DFT results

We ran r2SCAN+rVV10 with HSE06 band edges on Th2N2Te(101) on top of tetragonal ZrO2(101) and found that its ΔE_v (film relative to the substrate) is 3.19 eV and its ΔE_c (film relative to the substrate) is -0.456 eV.
We ran r2SCAN+rVV10 on RaTe2 (space group I4/mcm, tetragonal) and found that its heat of formation is -1.35 eV per atom.
When Mg9Y2La (space group R-3m, rhombohedral) is calculated with r²SCAN, the incompressibility is 42 GPa.
When BiCuBa (space group P-6m2, hexagonal) is calculated with r2SCAN+rVV10, the orbital-resolved DOS at E_F for Ba 5d (eV⁻¹ per Ba atom) is 0.15, the orbital-resolved DOS at E_F for Cu 3d (eV⁻¹ per Cu atom) is 0.004, the orbital-resolved DOS at E_F for Bi 6s (eV⁻¹ per Bi atom) is 0.001 and the orbital-resolved DOS at E_F for Bi 6p (eV⁻¹ per Bi atom) is 0.035.
We ran r²SCAN on Mg_Ga at the Pt(110)/β-Ga2O3(100) interface (1.89×10¹⁴ per cm²) (remark: a lone dopant may differ; an idealized interface; this method failed its lab check on Si and Ge) and found that its Schottky barrier height for electrons is 1.28 eV and its valence-band Schottky barrier is 1.74 eV.
When wolframite-type scandium niobate (space group P2/c, monoclinic) is calculated with PBEsol, the lowest Γ-point phonon frequency excluding acoustic modes (imaginary reported as negative) is 136.5 1/cm, the average κ_L at 300 K is 7.364 W/(m K) and the average lattice thermal conductivity of the isotopically pure crystal at 300 K is 7.367 W/(m K).
We ran r²SCAN on SrBaSi (space group Pnma, orthorhombic) and found that its elastic tensor component C11 is 45.0 GPa, its elastic tensor component C12 is 15.2 GPa, its elastic tensor component C13 is 21.6 GPa, its elastic tensor component C22 is 52.7 GPa, its elastic tensor component C23 is 21.3 GPa and its elastic tensor component C33 is 49.3 GPa.
We ran r2SCAN+rVV10 on ordered Mg0.75Cd0.25Te (space group P-4m2, tetragonal) and found that its 4d-projected electron count per Cd site in the occupied bands is 10, its Cd 4d-band center vs. VBM (occupied states) is -7.86 eV, its 5s-projected electron count per Te site in the occupied bands is 1.9, its Te 5s-band center vs. VBM (occupied states) is -10.20 eV, its 5p-projected electron count per Te site in the occupied bands is 5.3 and its Te 5p-band center vs. VBM (occupied states) is -1.57 eV.
When ScAu4Zn3 (space group P4/mmm) is calculated with r²SCAN, the ε_2^inter(0.5 eV) is 77, the ε_2^inter(0.75 eV) is 46, the ε_2^inter(1 eV) is 41, the ε_2^inter(1.25 eV) is 23, the ε_2^inter(1.5 eV) is 16 and the ε_2^inter(2 eV) is 13.
When IrRh3 (space group Cmmm, orthorhombic) is calculated with r²SCAN, the ε_2^inter(3 eV) is 16 and the ε_2^inter(5 eV) is 3.8.
We ran r²SCAN on scandium(III) sulfide (space group Fddd, orthorhombic) (at 300 K) and found that its lattice thermal conductivity is 5.1 W/(m K), its κ_L (isotopically pure) is 5.2 W/(m K), its κ_ph with boundary scattering for 100 nm grains is 3.1 W/(m K), its lattice thermal diffusivity α_L is 3.0 mm²/s, its volumetric specific heat at constant volume is 1.74 MJ/(m³ K) and its heat-capacity-weighted phonon–phonon linewidth in per cent of frequency is 1.2.
We ran r2SCAN+U on Ba3Ti2VO9 (space group C2/m) and found that its V quadrupolar coupling constant C_Q (absolute value) is 0.257 MHz and its highest ν_NQR(V) is 0.055 MHz.
When the (100) facet of PtCaSi (space group P2_13, cubic) (outermost layer Pt, subsurface Ca) is calculated with r²SCAN, the work function Φ is 3.60 eV.
When AlGaBaSe4 (space group P4/nbm, tetragonal) (at 600 K) is calculated with r2SCAN+rVV10, the cubic-to-harmonic force ratio in percent at classical thermal displacements is 25, the four-phonon percentage of the total scattering rate of heat-carrying phonons is 13 and the wave-like tunneling share of κ_L in percent is 9.
We ran derived from AMSET without the carriers' screening of phonons (r2SCAN's bands fitted to HSE06's, with spin-orbit coupling), and from the phonons' Boltzmann equation (r2SCAN) on SnCoNb (space group F-43m, cubic) and found that its ZT_max (p-type, T = 600 K, κ_ph scaled from 300 K) is 0.563.
We ran a learned potential on a-Si0.43Al0.3Y0.27O1.36N0.24 and found that its mass density ρ_m is 3.436 g/cm^3, its number density is 77.565 atoms/nm³ and its mean cation co-ordination number is 4.780.